Calculations on Sc₃Zr₂N₄ (space group C2/m, no. 12) with r2SCAN yield a λ_dip (reflectance) of 400 nm and a reflectance R(λ_dip) of 23 %.

With r2SCAN, we obtain for Sr2Mg4Ga3Al (space group P-4m2) a λ_dip (reflectance) of 700 nm and a reflectance R(λ_dip) of 48 %.

With r2SCAN+rVV10, we obtain for Nb₂NiTe₅ (space group Cmcm, no. 63) a λ_dip (reflectance) of 440 nm and a reflectance R(λ_dip) of 34 %.